First-principles data

| Formula | Space group | Method | Remark | Result |
|---|---|---|---|---|
| ScPtNiZn | F222 | optPBE-vdW | - | volume of the conventional unit cell 242.5 Å³; number of atoms in the cell 16; volume per atom 15.16 Å³ |
| rhombohedral Bi2SbS | #166 | N12 | - | volume of the conventional unit cell (hexagonal axes) 332.2 Å³; number of formula units Z 3 |
| orthorhombic NbTiBiO6 | #33 | DFT-r2SCAN | - | volume of the conventional unit cell 443.9 Å³; number of atoms in the cell 36; volume per atom 12.33 Å³ |
| cubic AuPdTi6 | #200 | EAM (force field) | - | volume of the conventional unit cell 143.9 Å³; number of atoms in the cell 8; volume per atom 17.98 Å³ |
| CsAs5S8 | Cm | r²SCAN+rVV10 | - | volume of the conventional unit cell (28 atoms) 674.8 Å³ |
| monoclinic CoNaK2Cl6 | #12 | r²SCAN+rVV10 | - | volume of the conventional unit cell (Z = 2) 489.6 Å³; volume per atom 24.48 Å³ |
| tetragonal TlSe | I4/mcm | r²SCAN+rVV10 | - | volume of the conventional unit cell 452.3 Å³; number of atoms in the cell 16 |
| monoclinic KCN4HO5 | #9 | DFT-r2SCAN | - | volume of the conventional unit cell 583.2 Å³; number of formula units Z 4 |
| cubic sodium chlorate (NaClO3) | #198 | PET-MAD (a learned potential that was trained on r²SCAN), at its own relaxed structure and not DFT's | - | volume of the conventional unit cell (20 atoms) 278.8 Å³; volume per atom 13.94 Å³ |
| orthorhombic Hf5C4As | #71 | r²SCAN+D3(BJ)-ATM | - | volume of the conventional unit cell 276.7 Å³; number of atoms in the cell 20 |
| hexagonal CuLi5N2 | #191 | DFT-r2SCAN | - | volume of the conventional unit cell 86.16 Å³; number of formula units Z 1 |
| hexagonal Nb5WC6 | #187 | OFR2 | - | volume of the conventional unit cell (Z = 1) 135.6 Å³; volume per atom 11.30 Å³ |
| trigonal Sn3TeS2Se3 | #156 | rVV10 | - | volume of the conventional unit cell 241.2 Å³; number of formula units Z 1; volume per atom 26.79 Å³ |
| tetragonal ZnPd2Ni | #123 | DFT-r2SCAN | - | volume of the conventional unit cell (4 atoms) 53.64 Å³ |
| Cd2SSe | R-3m | DFT-PBEsol | - | volume of the conventional unit cell (hexagonal axes, 24 atoms) 502.7 Å³ |
| FeCo3 | P-1 | DFT-r2SCAN | - | volume of the conventional unit cell 89.44 Å³; number of atoms in the cell 8 |
| Sc4Ni3Au | R-3m | DFT-r2SCAN | - | volume of the conventional unit cell (hexagonal axes, Z = 3) 398.9 Å³ |
| MoWO6 | P4mm | DFT-PBEsol | - | volume of the conventional unit cell 111.5 Å³; number of formula units Z 1 |
| tetragonal Al4InSb5 | #82 | LAK | - | volume of the conventional unit cell 639.2 Å³; number of formula units Z 2 |
| orthorhombic Nb2KRbO6 | #38 | MACE-MPA-0 (machine-learned potential) | - | volume of the conventional unit cell 284.2 Å³; number of atoms in the cell 20; volume per atom 14.21 Å³ |
| rhombohedral ZnPt3Zr2 | #166 | DFT-r2SCAN | - | volume of the conventional unit cell (hexagonal axes) 306.9 Å³; number of formula units Z 3; volume per atom 17.05 Å³ |
| rhombohedral Ir4Si3 | #166 | DFT-r2SCAN | - | volume of the conventional unit cell (hexagonal axes) 2392 Å³; number of formula units Z 24 |
| orthorhombic SnCs2P2 | #72 | DFT-r2SCAN | - | volume of the conventional unit cell 755.0 Å³; number of formula units Z 4 |
| tetragonal PaTh3C4 | #139 | DFT-PBEsol | - | volume of the conventional unit cell 286.7 Å³; number of formula units Z 2 |
| cubic manganese telluride (MnTe) | #225 | SevenNet-l3i5 (machine-learned potential) | not the ground state | volume of the conventional unit cell 190.6 Å³; number of atoms in the cell 8 |
| cubic Mn2CrSi | #225 | mBEEF | - | volume of the conventional unit cell (Z = 4) 169.0 Å³ |
| LiPaU2S4 | P2/m | DFT-r2SCAN | - | volume of the conventional unit cell (8 atoms) 168.5 Å³; volume per atom 21.06 Å³ |
| cubic strontium iron niobate (Sr2FeNbO6) | #225 | DFT-r2SCAN | not the ground state; doubtful: two programs disagree under PBEsol | volume of the conventional unit cell (Z = 4) 503.1 Å³; volume per atom 12.58 Å³ |
| orthorhombic Fe5PtPd2 | #65 | EAM (force field) | - | volume of the conventional unit cell 203.8 Å³; number of formula units Z 2; volume per atom 12.74 Å³ |
| rhombohedral Al4BSb5 | #160 | DFT-HSE06 | - | volume of the conventional unit cell (hexagonal axes) 812.6 Å³; number of formula units Z 3 |
| α-TeO2 | P41212 | HSE06+D3 | - | volume of the conventional unit cell (Z = 4) 171.8 Å³ |
| Ca8Bi5As | I-4 | r²SCAN+rVV10 | - | volume of the conventional unit cell (Z = 2) 851.8 Å³ |